Calculated properties

La8IrAs3Te4 (R-3m) was studied in r2SCAN+rVV10, where its conventional cell volume (hexagonal axes) equals 1510 Å³, its number of atoms in the cell equals 48 and its volume per atom equals 31.45 Å³.